Computed values

GAM predicts that SrPd2Al [P63/mmc] (remark: doubtful: it includes the strain energy of another functional's geometry) has a formation energy from the elements of -0.35 eV atom⁻¹.

r2SCAN+rVV10 gives Ba8Rh3Se [R-3m] a volume per atom of 43.5 Å3/atom.